According to r2SCAN with HSE06 band edges, Co$_{\mathrm{Sc}}$ in hexagonal YScO$_{3}$ (yttrium orthoscandate) [P6$_{3}$cm, no. 185] has a ZPL position for electron capture by a center of charge 0 of 2.65 eV, a lattice relaxation energy for electron capture by the 0 charge state of 0.93 eV, an average vibrational quantum for electron capture by a centre of charge 0 of 66 meV, a lower-bound Huang-Rhys factor for capture of an electron by the defect with charge 0 of 14.2, a classical activation energy for non-radiative electron capture by a centre of charge 0 of 0.79 eV and a PL peak position for radiative electron capture by the 0 charge state of 1.72 eV.

According to r2SCAN with HSE06 band edges, Cl$_{\mathrm{O}}$ in rhombohedral K$_{2}$Cd(SeO$_{3}$)$_{2}$ [R-3m, no. 166] has a ZPL position for electron capture by a center of charge +1 of 3.03 eV, a lattice relaxation energy for electron capture by the +1 charge state of 1.48 eV, an average vibrational quantum for electron capture by a centre of charge +1 of 55 meV, a lower-bound Huang-Rhys factor for capture of an electron by the defect with charge +1 of 27.1, a classical activation energy for non-radiative electron capture by a centre of charge +1 of 0.40 eV and a PL peak position for radiative electron capture by the +1 charge state of 1.54 eV.

At the r2SCAN+rVV10 with HSE06 band edges level, As vacancy in MgBeSn2As4 [I-4] shows a ZPL position for electron capture by a center of charge 0 of 0.78 eV, a lattice relaxation energy for electron capture by the 0 charge state of 0.24 eV, an average vibrational quantum for electron capture by a centre of charge 0 of 22 meV, a lower-bound Huang-Rhys factor for capture of an electron by the defect with charge 0 of 10.8, a classical activation energy for non-radiative electron capture by a centre of charge 0 of 0.31 eV and a PL peak position for radiative electron capture by the 0 charge state of 0.54 eV.

According to r2SCAN with HSE06 band edges, Ni on Te's site in BaGeTeO6 [P-6c2] (remark: further charges may be stable) has a ZPL position for hole capture by a center of charge -2 of 2.65 eV, a structural relaxation energy after a defect of charge -2 captures a hole of 0.71 eV, a ⟨ħω⟩ (h⁺ capture, initial q = -2) of 50 meV, a Huang–Rhys factor S (lower bound, hole capture, q = -2) of 14.2, a classical energy barrier for hole capture by multiphonon emission at charge -2 of 1.32 eV and a peak photon energy emitted if hole capture by the -2 charge state is radiative of 1.94 eV.

According to r2SCAN with HSE06 band edges, Ni$_{\mathrm{Zn}}$ in tetragonal CdZnS$_{2}$ [P-4m2, no. 115] has a ZPL position for electron capture by a center of charge +1 of 2.12 eV, a lattice relaxation energy for electron capture by the +1 charge state of 0.33 eV, an average vibrational quantum for electron capture by a centre of charge +1 of 33 meV, a lower-bound Huang-Rhys factor for capture of an electron by the defect with charge +1 of 10.0, a classical activation energy for non-radiative electron capture by a centre of charge +1 of 2.43 eV and a PL peak position for radiative electron capture by the +1 charge state of 1.79 eV.

According to r2SCAN with HSE06 band edges, N$_{\mathrm{As}}$ in skutterudite iridium triarsenide (remark: further charges may be stable) has a ZPL position for electron capture by a center of charge -1 of 0.55 eV, a lattice relaxation energy for electron capture by the -1 charge state of 0.35 eV, an average vibrational quantum for electron capture by a centre of charge -1 of 12 meV, a lower-bound Huang-Rhys factor for capture of an electron by the defect with charge -1 of 29.5 and a classical activation energy for non-radiative electron capture by a centre of charge -1 of 0.03 eV.

At the r2SCAN with HSE06 band edges level, N on S's site in Mg2SnS4 [Pnma] (site 4c at 0.41 0.25 0.3) shows a ZPL position for electron capture by a center of charge 0 of 2.39 eV, a lattice relaxation energy for electron capture by the 0 charge state of 0.79 eV, an average vibrational quantum for electron capture by a centre of charge 0 of 32 meV, a lower-bound Huang-Rhys factor for capture of an electron by the defect with charge 0 of 24.5, a classical activation energy for non-radiative electron capture by a centre of charge 0 of 0.80 eV and a PL peak position for radiative electron capture by the 0 charge state of 1.60 eV.

At the r2SCAN with HSE06 band edges level, Ca$_{\mathrm{La}}$ in monoclinic Ca$_{2}$LaNbO$_{6}$ [Pc, no. 7] shows a ZPL position for electron capture by a center of charge 0 of 4.08 eV, a lattice relaxation energy for electron capture by the 0 charge state of 1.48 eV, an average vibrational quantum for electron capture by a centre of charge 0 of 51 meV, a lower-bound Huang-Rhys factor for capture of an electron by the defect with charge 0 of 29.2, a classical activation energy for non-radiative electron capture by a centre of charge 0 of 1.15 eV and a PL peak position for radiative electron capture by the 0 charge state of 2.60 eV.

According to r2SCAN with HSE06 band edges, interstitial O in SrSnO3 [Cmcm] (remark: further charges may be stable) has a ZPL position for electron capture by a center of charge +1 of 2.86 eV, a lattice relaxation energy for electron capture by the +1 charge state of 0.85 eV, an average vibrational quantum for electron capture by a centre of charge +1 of 62 meV, a lower-bound Huang-Rhys factor for capture of an electron by the defect with charge +1 of 13.8, a classical activation energy for non-radiative electron capture by a centre of charge +1 of 1.19 eV and a PL peak position for radiative electron capture by the +1 charge state of 2.01 eV.

At the r2SCAN with HSE06 band edges level, Ag$_{\mathrm{Zn}}$ in tetragonal AgZn$_{2}$GaO$_{4}$ [I-42m, no. 121] shows a ZPL position for hole capture by a center of charge -1 of 1.27 eV, a structural relaxation energy after a defect of charge -1 captures a hole of 0.33 eV, a classical energy barrier for hole capture by multiphonon emission at charge -1 of 0.66 eV and a peak photon energy emitted if hole capture by the -1 charge state is radiative of 0.94 eV.

At the r2SCAN+rVV10 with HSE06 band edges level, v$_{\mathrm{As}}$ in orthorhombic Ca$_{2}$MgAs$_{2}$ [Cmc2$_{1}$, no. 36] (on the 4a site, fractional coordinates 0, 0.18, 0.75) shows a ZPL position for electron capture by a center of charge +2 of 1.59 eV, a lattice relaxation energy for electron capture by the +2 charge state of 0.37 eV, an average vibrational quantum for electron capture by a centre of charge +2 of 25 meV, a lower-bound Huang-Rhys factor for capture of an electron by the defect with charge +2 of 14.4, a classical activation energy for non-radiative electron capture by a centre of charge +2 of 1.02 eV and a PL peak position for radiative electron capture by the +2 charge state of 1.23 eV.

According to r2SCAN with HSE06 band edges, O$_{\mathrm{F}}$ in monoclinic SrYF$_{5}$ [C2/c, no. 15] (Wyckoff position 4e at (0, 0.88, 0.25)) has a ZPL position for electron capture by a center of charge 0 of 5.49 eV, a lattice relaxation energy for electron capture by the 0 charge state of 2.06 eV, an average vibrational quantum for electron capture by a centre of charge 0 of 37 meV, a lower-bound Huang-Rhys factor for capture of an electron by the defect with charge 0 of 55.5 and a PL peak position for radiative electron capture by the 0 charge state of 3.42 eV.

According to r2SCAN with HSE06 band edges, F$_{\mathrm{O}}$ in tetragonal BaCu$_{2}$O$_{2}$ [I4$_{1}$/amd, no. 141] has a ZPL position for hole capture by a center of charge 0 of 1.70 eV, a structural relaxation energy after a defect of charge 0 captures a hole of 0.68 eV, a ⟨ħω⟩ (h⁺ capture, initial q = 0) of 25 meV, a Huang–Rhys factor S (lower bound, hole capture, q = 0) of 26.9, a classical energy barrier for hole capture by multiphonon emission at charge 0 of 0.38 eV and a peak photon energy emitted if hole capture by the 0 charge state is radiative of 1.02 eV.

At the r2SCAN+rVV10 with HSE06 band edges level, Nd replacing Ag in Ag2BeSe4Sn [I-4] (direct coordinates 0 0.5 0.25, Wyckoff symbol 2c) (remark: further charges may be stable) shows a ZPL position for hole capture by a center of charge +1 of 1.03 eV, a structural relaxation energy after a defect of charge +1 captures a hole of 0.37 eV, a ⟨ħω⟩ (h⁺ capture, initial q = +1) of 22 meV, a classical energy barrier for hole capture by multiphonon emission at charge +1 of 0.29 eV, a peak photon energy emitted if hole capture by the +1 charge state is radiative of 0.66 eV and a luminescence band width at 300 K for capture of a hole by the defect with charge +1 of 0.34 eV.

According to r2SCAN with HSE06 band edges, Al$_{\mathrm{Zr}}$ in tetragonal strontium zirconium trioxide [I4/mcm, no. 140] (remark: The perfect crystal gains by a distortion that a defect or a carrier set off in another calculation, so it is probably unstable at 0 K, and these numbers are for the undistorted form) has a ZPL position for electron capture by a center of charge 0 of 4.02 eV, a lattice relaxation energy for electron capture by the 0 charge state of 1.22 eV, an average vibrational quantum for electron capture by a centre of charge 0 of 55 meV, a lower-bound Huang-Rhys factor for capture of an electron by the defect with charge 0 of 22.2, a classical activation energy for non-radiative electron capture by a centre of charge 0 of 1.60 eV and a PL peak position for radiative electron capture by the 0 charge state of 2.80 eV.

According to r2SCAN with HSE06 band edges, K$_{\mathrm{Ba}}$ in fresnoite (Ba$_{2}$TiSi$_{2}$O$_{8}$) (remark: further charges may be stable) has a ZPL position for electron capture by a center of charge 0 of 4.41 eV, a lattice relaxation energy for electron capture by the 0 charge state of 1.68 eV, an average vibrational quantum for electron capture by a centre of charge 0 of 66 meV, a lower-bound Huang-Rhys factor for capture of an electron by the defect with charge 0 of 25.4, a classical activation energy for non-radiative electron capture by a centre of charge 0 of 1.11 eV and a PL peak position for radiative electron capture by the 0 charge state of 2.73 eV.

According to r2SCAN with HSE06 band edges, C$_{\mathrm{O}}$ in tetragonal Ag$_{2}$CdO$_{4}$ [I4$_{1}$/a, no. 88] has a ZPL position for hole capture by a center of charge 0 of 1.73 eV, a structural relaxation energy after a defect of charge 0 captures a hole of 0.57 eV, a ⟨ħω⟩ (h⁺ capture, initial q = 0) of 45 meV, a classical energy barrier for hole capture by multiphonon emission at charge 0 of 0.59 eV, a peak photon energy emitted if hole capture by the 0 charge state is radiative of 1.16 eV and a luminescence band width at 300 K for capture of a hole by the defect with charge 0 of 0.45 eV.

At the r2SCAN with HSE06 band edges level, Fe on Li's site in Li3AlN2 [Ia-3] shows a ZPL position for electron capture by a center of charge +2 of 2.70 eV, a lattice relaxation energy for electron capture by the +2 charge state of 0.77 eV, an average vibrational quantum for electron capture by a centre of charge +2 of 75 meV, a lower-bound Huang-Rhys factor for capture of an electron by the defect with charge +2 of 10.3, a classical activation energy for non-radiative electron capture by a centre of charge +2 of 1.20 eV and a PL peak position for radiative electron capture by the +2 charge state of 1.92 eV.

At the r2SCAN with HSE06 band edges level, Ce$_{\mathrm{Li}}$ in M-LiTa$_{3}$O$_{8}$ (remark: further charges may be stable) shows a ZPL position for hole capture by a center of charge +2 of 2.90 eV and a ⟨ħω⟩ (h⁺ capture, initial q = +2) of 75 meV.

According to r2SCAN with HSE06 band edges, O$_{\mathrm{i}}$ in cubic Ba$_{2}$PtZrO$_{6}$ [Fm-3m, no. 225] (remark: further charges may be stable) has a ZPL position for hole capture by a center of charge -1 of 2.46 eV, a structural relaxation energy after a defect of charge -1 captures a hole of 1.70 eV, a peak photon energy emitted if hole capture by the -1 charge state is radiative of 0.77 eV and a luminescence band width at 300 K for capture of a hole by the defect with charge -1 of 0.73 eV.

According to HSE06 hybrid DFT, interstitial Pd in HfO2 [Pca21] (remark: further charges may be stable) has a ZPL position for electron capture by a center of charge +1 of 3.16 eV, a lattice relaxation energy for electron capture by the +1 charge state of 1.42 eV, an average vibrational quantum for electron capture by a centre of charge +1 of 59 meV, a classical activation energy for non-radiative electron capture by a centre of charge +1 of 0.53 eV, a PL peak position for radiative electron capture by the +1 charge state of 1.74 eV and a full width at half maximum of the emission band at 300 K for electron capture at charge +1 of 0.76 eV.

According to r2SCAN+rVV10 with HSE06 band edges, H$_{\mathrm{i}}$ in monoclinic Ba$_{2}$P$_{2}$S$_{6}$ (barium hexathiodiphosphate(IV)) [P2$_{1}$/c, no. 14] has a ZPL position for electron capture by a center of charge 0 of 2.47 eV, a lattice relaxation energy for electron capture by the 0 charge state of 1.74 eV, a PL peak position for radiative electron capture by the 0 charge state of 0.73 eV and a full width at half maximum of the emission band at 300 K for electron capture at charge 0 of 0.73 eV.

According to r2SCAN with HSE06 band edges, Mo$_{\mathrm{V}}$ in monoclinic BiMgVO$_{5}$ [P2$_{1}$/c, no. 14] (remark: further charges may be stable) has a ZPL position for hole capture by a center of charge 0 of 3.19 eV, a structural relaxation energy after a defect of charge 0 captures a hole of 0.98 eV, a ⟨ħω⟩ (h⁺ capture, initial q = 0) of 72 meV, a Huang–Rhys factor S (lower bound, hole capture, q = 0) of 13.5, a classical energy barrier for hole capture by multiphonon emission at charge 0 of 1.26 eV and a peak photon energy emitted if hole capture by the 0 charge state is radiative of 2.22 eV.

According to r2SCAN with HSE06 band edges, O$_{\mathrm{As}}$ in rhombohedral ZnGa$_{4}$As$_{4}$S [R3m, no. 160] (on the 3a site, fractional coordinates 0, 0, 0.95) has a ZPL position for hole capture by a center of charge 0 of 1.10 eV, a structural relaxation energy after a defect of charge 0 captures a hole of 0.24 eV, a ⟨ħω⟩ (h⁺ capture, initial q = 0) of 19 meV, a classical energy barrier for hole capture by multiphonon emission at charge 0 of 0.76 eV, a peak photon energy emitted if hole capture by the 0 charge state is radiative of 0.86 eV and a luminescence band width at 300 K for capture of a hole by the defect with charge 0 of 0.27 eV.